First-principles data

When Cl1 F2 Pu1 (Cmcm) is calculated with r²SCAN shifted to the HSE06 gap, the long-wavelength index of refraction is 1.76, the ε_∞ is 3.09, the refractive index at 589 nm is 1.79, the birefringence in the long-wavelength limit is 0.147, the Δn at 589 nm is 0.176 and the Abbe number V_d is 28. We ran vdW-DF2 on Hf1 S2 Se4 Zr2 (P3m1) and found that its elastic tensor component C13 is 8.43 GPa, its elastic tensor component C33 is 30.10 GPa, its elastic tensor component C44 is 6.42 GPa and its Voigt-Reuss-Hill Poisson ratio ν_VRH is 0.247. We ran r²SCAN with HSE06 band edges on Vac_Al in Al2 Mg1 S4 (Pnma) (4a (0, 0, 0)) and found that its ZPL energy for electron capture by the -2 charge state is 1.80 eV, its lattice reorganization energy λ (e⁻ capture, initial q = -2) is 0.49 eV, its mean phonon energy of the q → q − 1 electron-capture transition with q = -2 is 43 meV, its lower limit on the Huang–Rhys factor for electron capture by a center of charge -2 is 11.4, its classical barrier for nonradiative electron capture in the -2 charge state is 0.87 eV and its photoluminescence peak energy for radiative recombination of a conduction-band electron with the defect in charge state -2 is 1.31 eV. When Mg5 Pd2 (P63/mmc) is calculated with DFT (r2SCAN), the unscreened Drude plasma energy is 4.96 eV, the lowest bare plasma energy over all polarisations is 4.40 eV, the negative of the ratio of the real to the imaginary part of the permittivity at 633 nm is 1.2, the solar absorptance of an opaque sample is 22 %, the luminous transmittance of a 10 nm thick film is 31 % and the average imaginary part of the interband relative permittivity (800–2500 nm) is 42.